{"formula": "CsSbP2S7", "sg": "No. 5", "xc": "r2SCAN+rVV10", "electron effective mass along an axis tilted 4 degrees from [101] [mₑ]": 1.0, "electron effective mass along an axis tilted 14 degrees from [10−1] [mₑ]": 1.6, "b-axis electron effective mass [mₑ]": 5.4}
{"formula": "LaMgZnNbN4", "sg": "No. 82", "xc": "DFT-r2SCAN", "mean atomic volume [A^3/atom]": 13.7}